When Al5As2PSe3 (Pmm2) (at 600 K) is calculated with DFT (r2SCAN), the κ_lat (a axis) is 9.2 W/m·K, the κ_lat (b axis) is 4.6 W/m·K and the c-axis lattice thermal conductivity is 5.1 W/m·K.